Calculated properties

Task: estimate the DFT (r2SCAN) result for D0a NbNi₃.
Answer: longest distance from Nb to its first shell of neighbours 2.615 Å

Task: estimate the DFT (r2SCAN) result for TaNb4Mo (Cmmm) (+1% uniaxial strain along [100]).
Answer: longest distance from Nb to its first shell of neighbours 3.312 Å and mean transverse strain -0.345 %